First-principles data

r2SCAN predicts that GaAuCu4 (space group No. 59) has an energy above hull of 14 meV/atom, a cohesive energy of 3.72 eV/atom, a states at Fermi level of 0.29 per eV per atom, an unenhanced Sommerfeld coefficient of 4.08 mJ/(mol K²), a density of 11.07 g/cm³ and a formation energy with spin-orbit coupling of -0.083 eV/atom.
PBEsol+DMFT predicts that TaV (space group No. 65) (in the VMo lattice) has an electronic heat capacity coefficient γ of 9.362 mJ/(mol K²).
r2SCAN gives ThK5F9 (space group No. 36) a vibrational entropy (50 K) of 57 J/(mol K), a vibrational entropy (100 K) of 168 J/(mol K), a vibrational entropy (200 K) of 354 J/(mol K), a vibrational entropy (298 K) of 486 J/(mol K), a vibrational entropy (600 K) of 736 J/(mol K) and a vibrational entropy (1000 K) of 924 J/(mol K).
r2SCAN gives Mg12Nd (space group No. 139) an isochoric heat capacity (50 K) of 79 J/(mol K), an isochoric heat capacity (100 K) of 195 J/(mol K), an isochoric heat capacity (200 K) of 280 J/(mol K), an isochoric heat capacity (298 K) of 303 J/(mol K), an isochoric heat capacity (600 K) of 318 J/(mol K) and an isochoric heat capacity (1000 K) of 322 J/(mol K).
PBEsol+DMFT predicts that VNiO4 (space group No. 13) has an electronic heat capacity coefficient γ of 31.740 mJ/(mol K²).
PBEsol+DMFT gives IrTiGe (space group No. 187) an electronic heat capacity coefficient γ of 5.400 mJ/(mol K²).
PBEsol+DMFT predicts that BaCaRu2O6 (space group Pmn21) has an electronic heat capacity coefficient γ of 62.39 mJ/(mol K²).
r2SCAN, harmonic, at constant volume gives AuNa2 (space group No. 140) a harmonic heat capacity at 298 K by r2SCAN of 72.6 J/(mol K).
r2SCAN predicts that GaZn2Rh4Hf (space group No. 123) has an energy above hull of 0.0 meV/atom, a cohesive energy of 5.05 eV/atom, a states at Fermi level of 0.20 per eV per atom, an unenhanced Sommerfeld coefficient of 3.76 mJ/(mol K²), a density of 11.56 g/cm³ and a formation energy with spin-orbit coupling of -0.810 eV/atom.
r2SCAN, quasi-harmonic to first order, at constant pressure, with the electrons' part, if any predicts that BiNi11Zr36N12 (space group No. 25) has a heat capacity at constant pressure at 300 K by r2SCAN of 1374 J/(mol K).
r2SCAN gives ZnAu14Cu (space group No. 38) an energy above hull of 20 meV/atom, a cohesive energy of 3.36 eV/atom, a states at Fermi level of 0.26 per eV per atom, an unenhanced Sommerfeld coefficient of 9.9 mJ/(mol K²), a density of 17.59 g/cm³ and a formation energy with spin-orbit coupling of -0.029 eV/atom.
r2SCAN predicts that BaIrSn (space group C2/m) has an energy above hull of 21 meV/atom, a cohesive energy of 4.70 eV/atom, a states at Fermi level of 0.41 per eV per atom, an unenhanced Sommerfeld coefficient of 2.91 mJ/(mol K²), a density of 8.63 g/cm³ and a formation energy with spin-orbit coupling of -0.555 eV/atom.